formula; space group; method; remark; result
Au2Cu2Se7; P-1; r²SCAN+rVV10 shifted to the HSE06 gap; -; "calculated onset–gap separation (E_onset − E_gap) 0.37 eV; absorption threshold for vertical transitions at α = 10 μm⁻¹ 1.34 eV; α_direct at λ = 589 nm 41 per μm; limiting efficiency of a 0.5-micrometre-thick solar cell based on the direct absorption spectrum 19.2 %"
Cd2Cs3Ge2Rb; Pm; r²SCAN shifted to the HSE06 gap; -; "calculated onset–gap separation (E_onset − E_gap) 0.11 eV; absorption threshold for vertical transitions at α = 10 μm⁻¹ 1.56 eV; α_direct at λ = 589 nm 36 per μm; limiting efficiency of a 0.5-micrometre-thick solar cell based on the direct absorption spectrum 17.2 %"
Cs3Y2NpS6; C2/m; r²SCAN+rVV10 shifted to the HSE06 gap; -; "calculated onset–gap separation (E_onset − E_gap) 0.09 eV; absorption threshold for vertical transitions at α = 10 μm⁻¹ 4.02 eV; α_direct at λ = 589 nm 3.8 per μm; limiting efficiency of a 0.5-micrometre-thick solar cell based on the direct absorption spectrum 23.3 %"
HgO5PTl; C2/c; r²SCAN shifted to the HSE06 gap; -; "calculated onset–gap separation (E_onset − E_gap) 0.91 eV; absorption threshold for vertical transitions at α = 10 μm⁻¹ 4.42 eV; α_direct at λ = 589 nm 0.00 per μm; limiting efficiency of a 0.5-micrometre-thick solar cell based on the direct absorption spectrum 4.2 %"
Na2O5OsSr; Immm; r²SCAN shifted to the HSE06 gap; -; "calculated onset–gap separation (E_onset − E_gap) 0.27 eV; absorption threshold for vertical transitions at α = 10 μm⁻¹ 1.80 eV; α_direct at λ = 589 nm 0.00 per μm; limiting efficiency of a 0.5-micrometre-thick solar cell based on the direct absorption spectrum 20.1 %"
KC6HO4Cl2·2H2O; P2_1/c; r²SCAN+rVV10 shifted to the HSE06 gap; -; "calculated onset–gap separation (E_onset − E_gap) 0.01 eV; absorption threshold for vertical transitions at α = 10 μm⁻¹ 2.27 eV; α_direct at λ = 589 nm 0.00 per μm; limiting efficiency of a 0.5-micrometre-thick solar cell based on the direct absorption spectrum 16.7 %"
HoSm2Te6Tl3; C2/m; r²SCAN+rVV10 shifted to the HSE06 gap; 4f levels left out; "calculated onset–gap separation (E_onset − E_gap) 1.31 eV; absorption threshold for vertical transitions at α = 10 μm⁻¹ 2.75 eV; α_direct at λ = 589 nm 0.14 per μm; limiting efficiency of a 0.5-micrometre-thick solar cell based on the direct absorption spectrum 5.9 %"
MgO6RhY2; P2_1/c; r²SCAN shifted to the HSE06 gap; -; "calculated onset–gap separation (E_onset − E_gap) 0.00 eV; absorption threshold for vertical transitions at α = 10 μm⁻¹ 1.69 eV; limiting efficiency of a 0.5-micrometre-thick solar cell based on the direct absorption spectrum 27.1 %"